First-principles data

Within DFT (PBEsol), vacancy-ordered double perovskite Rb2PtCl6 (under biaxial strain of +1% in the (001) plane, other dimensions fixed) is found to have a strain energy of 0.498 meV per atom and a mean in-plane stress σ∥ (positive = tensile) of 0.288 GPa. Within PET-OMat-S (machine-learned potential), Mo2WPt6Cu3 (space group Cmmm, no. 65) (ε_biax = -2% in the (001) plane) is found to have a strain energy of 12.16 meV per atom and a mean in-plane stress σ∥ (positive = tensile) of -6.819 GPa.